DFT results

intermetallic Y3RuGa (Fmmm, no. 69) was studied in DFT (r2SCAN) (remark: metallic, and in good metals electrons carry most of the heat), where its B/G equals 2.97, its compressional wave velocity equals 3.99 km s⁻¹, its shear sound velocity equals 1.92 km s⁻¹, its Debye sound velocity vD equals 2.16 km s⁻¹, its Debye temperature equals 224 K and its minimal lattice thermal conductivity (k_min) equals 0.53 W m-1 K-1.
intermetallic Sc3Cu2Zn (P-3m1, no. 164) was studied in DFT (r2SCAN) (remark: metallic, and in good metals electrons carry most of the heat), where its B/G equals 1.93, its compressional wave velocity equals 5.45 km s⁻¹, its shear sound velocity equals 3.01 km s⁻¹, its Debye sound velocity vD equals 3.36 km s⁻¹, its Debye temperature equals 385 K and its minimal lattice thermal conductivity (k_min) equals 0.95 W m-1 K-1.
Sr8Sb4OF2 (I4/mmm, no. 139) was studied in r²SCAN+rVV10, where its B/G equals 1.54, its compressional wave velocity equals 4.26 km s⁻¹, its shear sound velocity equals 2.51 km s⁻¹, its Debye sound velocity vD equals 2.78 km s⁻¹, its Debye temperature equals 271 K and its minimal lattice thermal conductivity (k_min) equals 0.55 W m-1 K-1.
Al8Ge (aluminum germanide) (I4/mmm, no. 139) was studied in DFT (r2SCAN) (remark: metallic, and in good metals electrons carry most of the heat), where its B/G equals 2.83, its compressional wave velocity equals 6.28 km s⁻¹, its shear sound velocity equals 3.08 km s⁻¹, its Debye sound velocity vD equals 3.46 km s⁻¹, its Debye temperature equals 408 K and its minimal lattice thermal conductivity (k_min) equals 1.1 W m-1 K-1.
WCoP (Pnma) was studied in DFT (r2SCAN) (remark: metallic, and in good metals electrons carry most of the heat), where its B/G equals 2.26, its compressional wave velocity equals 6.03 km s⁻¹, its shear sound velocity equals 3.18 km s⁻¹, its Debye sound velocity vD equals 3.55 km s⁻¹, its Debye temperature equals 463 K and its minimal lattice thermal conductivity (k_min) equals 1.3 W m-1 K-1.
Ba2Hf3Se8 (barium hafnium selenide) (C2/m, no. 12) was studied in r²SCAN+rVV10, where its B/G equals 3.44, its compressional wave velocity equals 3.24 km s⁻¹, its shear sound velocity equals 1.48 km s⁻¹, its Debye sound velocity vD equals 1.67 km s⁻¹, its Debye temperature equals 160 K and its minimal lattice thermal conductivity (k_min) equals 0.36 W m-1 K-1.
RbMoO3(IO3) (Pna21, no. 33) was studied in DFT (r2SCAN), where its B/G equals 1.87, its compressional wave velocity equals 3.65 km s⁻¹, its shear sound velocity equals 2.04 km s⁻¹, its Debye sound velocity vD equals 2.27 km s⁻¹, its Debye temperature equals 266 K and its minimal lattice thermal conductivity (k_min) equals 0.67 W m-1 K-1.
Within DFT (r2SCAN), ordered Hf0.75Zr0.25N (P63/mmc, no. 194) (remark: metallic, and in good metals electrons carry most of the heat) is found to have a B/G of 1.57, a compressional wave velocity of 6.46 km s⁻¹, a shear sound velocity of 3.79 km s⁻¹, a Debye sound velocity vD of 4.20 km s⁻¹, a Debye temperature of 551 K and a minimal lattice thermal conductivity (k_min) of 1.5 W m-1 K-1.
GaVF6 (R-3) was studied in r²SCAN+U, where its B/G equals 0.85, its compressional wave velocity equals 4.83 km s⁻¹, its shear sound velocity equals 3.27 km s⁻¹, its Debye sound velocity vD equals 3.57 km s⁻¹, its Debye temperature equals 464 K and its minimal lattice thermal conductivity (k_min) equals 1.2 W m-1 K-1.
Within DFT (r2SCAN), KLiZnO2 (potassium lithium zinc oxide) (C2/m, no. 12) is found to have a B/G of 1.87, a compressional wave velocity of 5.56 km s⁻¹, a shear sound velocity of 3.11 km s⁻¹, a Debye sound velocity vD of 3.46 km s⁻¹, a Debye temperature of 442 K and a minimal lattice thermal conductivity (k_min) of 1.2 W m-1 K-1.
Au8Zn (Immm) was studied in DFT (r2SCAN) (remark: metallic, and in good metals electrons carry most of the heat), where its B/G equals 10.2, its compressional wave velocity equals 3.11 km s⁻¹, its shear sound velocity equals 0.92 km s⁻¹, its Debye sound velocity vD equals 1.04 km s⁻¹, its Debye temperature equals 121 K and its minimal lattice thermal conductivity (k_min) equals 0.41 W m-1 K-1.